Calculated properties

Task: estimate the r2SCAN, harmonic, at constant volume result for Ti2C (Fd-3m).
Answer: molar heat capacity at constant volume at 298 K (harmonic, r²SCAN) 56.1 J/(mol K)

Q: What does r2SCAN, harmonic, at constant volume give for YTa2N4 (Cmcm)?
A: The molar heat capacity at constant volume at 298 K (harmonic, r²SCAN) is 131.6 J/(mol K).

Task: estimate the r2SCAN, harmonic, at constant volume result for Ga3O4 (C2/m).
Answer: molar heat capacity at constant volume at 298 K (harmonic, r²SCAN) 130.2 J/(mol K)

Q: What does r2SCAN, harmonic, at constant volume give for rhombohedral BPt$_{6}$Sc$_{2}$ (R-3m, No. 166)?
A: The molar heat capacity at constant volume at 298 K (harmonic, r²SCAN) is 206.1 J/(mol K).

Task: estimate the r2SCAN+rVV10, harmonic, at constant volume result for monoclinic NbPdTe$_{2}$ (P2$_{1}$/c, No. 14).
Answer: molar heat capacity at constant volume at 298 K (harmonic, r²SCAN) 96.0 J/(mol K)

Q: What does r2SCAN, harmonic, at constant volume give for orthorhombic B$_{2}$Ba$_{4}$N$_{4}$O (Cmce, No. 64)?
A: The molar heat capacity at constant volume at 298 K (harmonic, r²SCAN) is 216 J/(mol K).

Q: What does r2SCAN+rVV10, harmonic, at constant volume give for monoclinic FLuO (P2$_{1}$/c, No. 14) (element: F)?
A: The molar heat capacity at constant volume at 298 K (harmonic, r²SCAN) is 61.5 J/(mol K).

Q: What does r2SCAN+rVV10, harmonic, at constant volume give for tetragonal Ge$_{2}$OS$_{6}$Sr$_{2}$Zn (P-42$_{1}$m, No. 113)?
A: The molar heat capacity at constant volume at 298 K (harmonic, r²SCAN) is 264 J/(mol K).

Task: estimate the r2SCAN, harmonic, at constant volume result for tetragonal N$_{2}$NaTa (I-42d, No. 122).
Answer: molar heat capacity at constant volume at 298 K (harmonic, r²SCAN) 76.4 J/(mol K)

Q: What does r2SCAN, harmonic, at constant volume give for LiBeP (P63/mmc)?
A: The molar heat capacity at constant volume at 298 K (harmonic, r²SCAN) is 58.8 J/(mol K).

Task: estimate the r2SCAN+rVV10, harmonic, at constant volume result for tetragonal CuIn$_{2}$LiTe$_{4}$ (I-42m, No. 121) (element: Cu).
Answer: molar heat capacity at constant volume at 298 K (harmonic, r²SCAN) 189.6 J/(mol K)

Q: What does r2SCAN+rVV10, harmonic, at constant volume give for Ba2AuSb (Fm-3m)?
A: The molar heat capacity at constant volume at 298 K (harmonic, r²SCAN) is 98.8 J/(mol K).

Q: What does r2SCAN+rVV10, harmonic, at constant volume give for tetragonal Be$_{16}$Mg$_{4}$S$_{3}$Se$_{17}$ (P-4m2, No. 115) (element: Mg)?
A: The molar heat capacity at constant volume at 298 K (harmonic, r²SCAN) is 808 J/(mol K).

Task: estimate the r2SCAN, harmonic, at constant volume result for monoclinic GePRu$_{2}$ (P2$_{1}$/m, No. 11).
Answer: molar heat capacity at constant volume at 298 K (harmonic, r²SCAN) 89.2 J/(mol K)

Q: What does r2SCAN, harmonic, at constant volume give for tetragonal HfSiV (I4/mmm, No. 139)?
A: The molar heat capacity at constant volume at 298 K (harmonic, r²SCAN) is 66.0 J/(mol K).

Q: What does r2SCAN, harmonic, at constant volume give for Sc5HfN5 (C2/m) (element: N)?
A: The molar heat capacity at constant volume at 298 K (harmonic, r²SCAN) is 212 J/(mol K).

Task: estimate the r2SCAN, harmonic, at constant volume result for orthorhombic RhSiY$_{2}$ (Amm2, No. 38).
Answer: molar heat capacity at constant volume at 298 K (harmonic, r²SCAN) 94.4 J/(mol K)

Task: estimate the r2SCAN, harmonic, at constant volume result for CaRuO3 (Pnma).
Answer: molar heat capacity at constant volume at 298 K (harmonic, r²SCAN) 99.5 J/(mol K)

Task: estimate the r2SCAN, harmonic, at constant volume result for hexagonal N$_{2}$WZn (P6$_{3}$mc, No. 186).
Answer: molar heat capacity at constant volume at 298 K (harmonic, r²SCAN) 72.4 J/(mol K)

Q: What does r2SCAN, harmonic, at constant volume give for orthorhombic PV$_{2}$ (Pnnm, No. 58)?
A: The molar heat capacity at constant volume at 298 K (harmonic, r²SCAN) is 63.3 J/(mol K).

Q: What does r2SCAN, harmonic, at constant volume give for tetragonal Al$_{2}$GeTi (I4/mmm, No. 139)?
A: The molar heat capacity at constant volume at 298 K (harmonic, r²SCAN) is 89.2 J/(mol K).

Task: estimate the r2SCAN, harmonic, at constant volume result for orthorhombic AsIn$_{2}$O$_{8}$V (Amm2, No. 38).
Answer: molar heat capacity at constant volume at 298 K (harmonic, r²SCAN) 218 J/(mol K)

Q: What does r2SCAN, harmonic, at constant volume give for orthorhombic MoSi$_{2}$Th (Pnma, No. 62)?
A: The molar heat capacity at constant volume at 298 K (harmonic, r²SCAN) is 89.2 J/(mol K).

Q: What does r2SCAN, harmonic, at constant volume give for tetragonal Nb$_{8}$Zr (I4/mmm, No. 139)?
A: The molar heat capacity at constant volume at 298 K (harmonic, r²SCAN) is 216.0 J/(mol K).